Calculated properties

Mo3Cr2 (space group P4/mmm, no. 123) by DFT (r2SCAN) => unit cell volume (Z = 2) 139.8 Å³
OsIF5 (space group C2/m) by DFT (r2SCAN) => unit cell volume 538.4 Å³, number of atoms in the cell 28
InGa3Se2S2 (space group P3m1) by PBE+D3(BJ) => unit cell volume 194.2 Å³, number of formula units Z 1
Ta2NbSn2 (space group P4/mbm, no. 127) by hybrid DFT (HSE06) => unit cell volume (Z = 2) 195.3 Å³
ScAg3Zn8 (space group P3m1, no. 156) by DFT (r2SCAN) => unit cell volume (Z = 1) 185.0 Å³, volume per atom 15.42 Å³
W4S5Se3 (space group Pm, no. 6) by PBE+D3(BJ) => unit cell volume 220.2 Å³, number of formula units Z 1
AuSi2 (space group Pbca) by DFT-PBEsol => unit cell volume (24 atoms) 411.1 Å³
C7H10ClN (space group Pca21, no. 29) by r²SCAN+rVV10 => unit cell volume 701.5 Å³, number of atoms in the cell 76
GdLaO3 (space group P3m1, no. 156) by DFT-PBEsol => unit cell volume (Z = 1) 74.59 Å³, volume per atom 14.92 Å³
Ga4BPAs4 (space group Imm2, no. 44) by DFT-PBEsol => unit cell volume 403.1 Å³, number of atoms in the cell 20
YLuTa2O8 (space group P2, no. 3) by MACE-MPA-0 (machine-learned potential) => unit cell volume 151.1 Å³, number of formula units Z 1
Pt5AlSi (space group P4/mmm, no. 123) by DFT (LDA) => unit cell volume 102.3 Å³, number of atoms in the cell 7, volume per atom 14.62 Å³
Co3Ni3Al5Ge (space group Cmm2, no. 35) by DFT-PBEsol => unit cell volume 277.8 Å³, number of formula units Z 2
CsPbBr3 (space group I4/mcm, no. 140) by DFT (r2SCAN) => unit cell volume 814.8 Å³, number of atoms in the cell 20, volume per atom 40.74 Å³
La6C2InSb (space group Fm-3m, no. 225) by DFT-PBEsol => unit cell volume 1088 Å³, number of formula units Z 4
Ti8SiC3 (space group R-3m, no. 166) by DFT (r2SCAN) => unit cell volume (hexagonal axes) 534.5 Å³, number of atoms in the cell 36
CaPtAl2 (space group Cmcm, no. 63) by HSEsol => unit cell volume (16 atoms) 312.3 Å³
LuLi5 (space group C2/m, no. 12) by DFT (r2SCAN) => unit cell volume (12 atoms) 263.8 Å³
Pt3SSe4Te (space group Cm, no. 8) by PBE+D3(BJ) => unit cell volume 379.3 Å³, number of atoms in the cell 18
Ba2MgS2Br2 (space group Fmmm) by DFT-PBEsol => unit cell volume 792.1 Å³, number of atoms in the cell 28
wurtzite MgS (space group P63mc, no. 186) by DFT-PBEsol => unit cell volume (4 atoms) 90.13 Å³
chalcopyrite MgSiSb2 by r²SCAN+rVV10 => unit cell volume 478.2 Å³, number of formula units Z 4
Pb2ZrNbO6 (space group P4mm, no. 99) by DFT-PBE => unit cell volume (Z = 1) 144.8 Å³
La2MnIr3Sb4 (space group P-4m2) by DFT (r2SCAN) => unit cell volume (10 atoms) 223.0 Å³